DFT results

Calculations on Ti2CrIr2CuAl2 (P-4m2) with r2SCAN yield an unsigned quadrupole coupling constant (QCC) of Cr of 1.95 MHz, a highest Cr NQR frequency of 1.03 MHz, a principal component of the electric field gradient at the copper site of -1.06 ×10²¹ V/m², an EFG asymmetry parameter η at the Cu site of 0.06, an unsigned quadrupole coupling constant (QCC) of Cu of 5.62 MHz and a highest Cu NQR frequency of 2.81 MHz.